DFT results

Formula  Symmetry  Method  Result  expt.
C18H26N2O20Yb2  P-1  r2SCAN+rVV10  E_hull 115 meV atom⁻¹; E_coh 4.90 eV atom⁻¹; volumetric mass density 2.39 g/cm3; SOC-corrected formation energy -0.921 eV atom⁻¹  -
E-type Eu2Si2O7  Pnma  r2SCAN meta-GGA  E_hull 8 meV atom⁻¹; E_coh 6.21 eV atom⁻¹; volumetric mass density 5.30 g/cm3  Eu2Si2O7 (type B (triclinic), P-1): density 5.54 g/cm³ (powder, 293 K, pycnometer)